Calculated properties

With DFT (r2SCAN), we obtain for MoZn2Al (P4/mmm) a cell volume V of 56.85 Å³ and a number of atoms in the cell of 4.
Calculations on tetragonal RbK2PtO4 (I-4m2, #119) with DFT (r2SCAN) yield a cell volume V (Z = 2) of 294.9 Å³.
Calculations on orthorhombic Hf4N (Cmmm, #65) with DFT (r2SCAN) yield a cell volume V of 185.3 Å³ and a number of atoms in the cell of 10.
Calculations on monoclinic PaOsAl2 (P21/m, #11) with DFT (r2SCAN) yield a cell volume V of 147.5 Å³ and a number of formula units Z of 2.
Calculations on FeTiOsO6 (P312) with r2SCAN+U yield a cell volume V (Z = 1) of 94.50 Å³ and a volume per atom of 10.50 Å³.
Calculations on rhombohedral Pb2Sb4Te2Se3 (R-3m, #166) with DFT-PBE yield a cell volume V (hexagonal axes) of 1032 Å³, a number of atoms in the cell of 33 and a volume per atom of 31.27 Å³.
Calculations on rhombohedral Na3CuC4 (R3m, #160) with DFT (r2SCAN) yield a cell volume V (hexagonal axes) of 475.4 Å³, a number of formula units Z of 3 and a volume per atom of 19.81 Å³.
Calculations on orthorhombic gallium niobate (Pnc2, #30) with DFT-PBEsol yield a cell volume V (Z = 2) of 127.4 Å³.